First-principles data

compound	symmetry	functional	compression modulus [GPa]
rhombohedral Mg3MnCl8	R-3m	r2SCAN+U+rVV10	24
orthorhombic Mg5Ga	Amm2	r²SCAN	43